When Mg2Cd3Se5 (I-4m2) is calculated with r²SCAN, the d_h is 0.0 pC/N, the largest shear component of the piezoelectric tensor d_ij is 8.9 pC/N, the maximum thickness-shear electromechanical coupling coefficient k² is 2.2 % and the sensor FOM (clamped thin film) is 2.8 GV/m. We ran r²SCAN on ScAl6N7 (P63) and found that its d_h is 1.8 pC/N, its minimum principal converse piezoelectric coefficient d with the field along the polar axis is -3.3 pC/N, its largest shear component of the piezoelectric tensor d_ij is 9.4 pC/N and its maximum thickness-shear electromechanical coupling coefficient k² is 10.0 %.